Simulation summary

formula; symmetry; system; method; remark; result
La₂Cu₂O₂TeS; P4mm, no. 99; Vac_O defect; HSE06 hybrid DFT; further charges may be stable; "transition level above valence band (+2/+1) 0.57 eV; transition level below conduction band (+2/+1) 1.73 eV; transition level above valence band (+1/0) 1.54 eV; transition level below conduction band (+1/0) 0.77 eV"
α-alumina; -; Si_Al–Vac_O complex; HSE06 hybrid DFT; Si_Al–v_O can rearrange into a lower defect; "transition level above valence band (-1/-2) 6.89 eV; transition level below conduction band (-1/-2) 1.21 eV"
Mg₂SnGeN₄; Pmn2₁, no. 31; Vac_N defect, 2a site at (0, 0.36, 0.11); HSE06 hybrid DFT; further charges may be stable; "transition level above valence band (+3/+1) 0.36 eV; transition level below conduction band (+3/+1) 2.37 eV; transition level above valence band (+1/0) 2.44 eV; transition level below conduction band (+1/0) 0.29 eV"
wurtzite-stannite Cu₂HgSiS₄; -; Hᵢ defect; HSE06 hybrid DFT; -; "transition level above valence band (+1/-1) 1.23 eV; transition level below conduction band (+1/-1) 0.41 eV"
low cordierite Mg₂Al₄Si₅O₁₈; -; Li_Mg defect; DD-RSH-CAM; further charges may be stable; "transition level above valence band (0/-1) 3.04 eV; transition level below conduction band (0/-1) 6.84 eV"
ordered SrSe₀.₂₅S₀.₇₅; C2/m, no. 12; Er_Sr defect, Wyckoff 4i, at 0.37 0 0.13 in direct coordinates; r2SCAN+rVV10 with HSE06 band edges; 4f levels left out; "transition level above valence band (+1/0) 3.22 eV; transition level below conduction band (+1/0) 0.05 eV"
Ag2ZnSiS4; Pmn21; F on S's site, site 2a at 0 0.39 0.85; HSE06 hybrid DFT; -; "transition level above valence band (+1/-1) 2.04 eV; transition level below conduction band (+1/-1) 0.50 eV"
K4B10O15(OH)4; C2/c; O vacancy, site 8f at 0.02 0.21 0.63; DD-RSH-CAM; further charges may be stable; "transition level above valence band (+2/0) 6.26 eV; transition level below conduction band (+2/0) 3.76 eV"